Simulation summary

[GGA-PBEsol] CaLa2SnO6 (R3): density = 6.128 g/cm³, mean distance to the nearest neighbour = 2.153 Å, lattice constant a = 5.878 Å, lattice constant c = 14.47 Å, mean distance from the La site to its 6 nearest neighbours = 2.480 Å